ordered Ti₀.₇₅Zr₀.₂₅ (space group P6̄m2) by HSE06 → cell volume 74.90 Å³, number of atoms in the cell 4
MgSe₂Sr (space group R3̄m) by r2SCAN → cell volume (hexagonal axes) 304.2 Å³, number of formula units Z 3
ZrSe2 (space group P21/m) by PBEsol → cell volume (Z = 2) 135.3 Å³
NbSCl (space group R3m) by vdW-DF-cx → cell volume (hexagonal axes) 171.3 Å³, number of formula units Z 3